Simulation summary

formula	space group	method	result
Ba5Co5O14	P-3m1, no. 164	r²SCAN	cell volume V 326.6 Å³; number of atoms in the cell 24; volume per atom 13.61 Å³
CsMnVF6	P-31m, no. 162	r²SCAN	cell volume V 332.7 Å³; number of formula units Z 2; volume per atom 18.48 Å³
Li2ThPbSe4	P2/m, no. 10	optB88-vdW	cell volume V (Z = 1) 203.6 Å³
FeTeSe	Pmn21	r²SCAN	cell volume V (Z = 2) 134.0 Å³
NbSiC2	P3m1, no. 156	PET-OMAD-S (machine-learned potential)	cell volume V (8 atoms) 97.37 Å³; volume per atom 12.17 Å³
Ba2H3Cl	P-3m1	rev-vdW-DF2	cell volume V (6 atoms) 120.8 Å³; volume per atom 20.13 Å³
HfZr3Se8	P-3m1, no. 164	PET-OMat-S+D3(BJ) (machine-learned potential)	cell volume V 292.2 Å³; number of formula units Z 1
Sc2Pd3Sn2	R3m, no. 160	PET-OMAD-S (machine-learned potential)	cell volume V (hexagonal axes) 393.2 Å³; number of formula units Z 3
HgSnCO	R3m, no. 160	r²SCAN	cell volume V (hexagonal axes) 199.9 Å³; number of atoms in the cell 12
BaAu3Ga	I4mm	r²SCAN	cell volume V 235.6 Å³; number of atoms in the cell 10; volume per atom 23.56 Å³
Ru	Fm-3m	PBE	cell volume V 55.31 Å³; number of atoms in the cell 4; volume per atom 13.83 Å³
CaLaMgTaO6	P2_1, no. 4	HSE06	cell volume V (20 atoms) 246.6 Å³